## Sc4Mg3S8 (#12)
DFT-r2SCAN results
unscreened plasma energy of the conduction electrons: 3.27 eV
minimum Drude plasma frequency over polarization directions: 3.02 eV
lowest bulk plasmon energy: 1.42 eV
width Δ(ħω) of the transparency band above the plasmon: 0.09 eV
αs (opaque sample): 72 %
luminous transmittance of a 10 nm thick film: 92 %

## Co4IrGa5 (P4/mmm)
DFT-r2SCAN results
shear modulus G: 95.1 GPa
elastic modulus (E): 246 GPa
Poisson's ratio (μ): 0.29
theoretical density: 10.6 g/cm³
hydrostatic bulk modulus: 196 GPa
Ranganathan–Ostoja-Starzewski anisotropy index: 0.27

## InCuRh2 (#123)
DFT-r2SCAN results
nearest-neighbour Rh–Cu distance: 2.60 Å
nearest-neighbour Rh–In distance: 2.74 Å

## RuRh2Al3 (P4/mmm)
DFT-r2SCAN results
Ru 4d projected DOS at the Fermi level (states/eV per Ru atom): 0.58
Rh 4d projected DOS at the Fermi level (states/eV per Rh atom): 0.28
Al 3p projected DOS at the Fermi level (states/eV per Al atom): 0.10

## Pt9Ti2Y (#123)
DFT-r2SCAN results
shear modulus G: 100 GPa
elastic modulus (E): 263 GPa
Poisson's ratio (μ): 0.31
theoretical density: 17 g/cm³
hydrostatic bulk modulus: 229 GPa
Ranganathan–Ostoja-Starzewski anisotropy index: 0.32

## AgMg2GaTe4 (I-42m), Ag on Mg's site, in the growth that favours it most
r2SCAN+rVV10 with HSE06 band edges results
formation energy E_f of the defect with charge +2 for a Fermi level at the top of the valence band: 1.22 eV
formation energy E_f of the defect with charge +1 for a Fermi level at the top of the valence band: 0.77 eV
formation energy E_f of the defect with charge 0 for a Fermi level at the top of the valence band: 0.65 eV
formation energy E_f of the defect with charge -1 for a Fermi level at the top of the valence band: 1.22 eV

## Zn2Pt9Pd (#123)
DFT-r2SCAN results
mean atomic volume: 14.9 Å³/atom

## ScY4Se4 (#87)
DFT-r2SCAN results
ρλ product along the least favorable axis: 24.5 ×10⁻¹⁶ Ω m²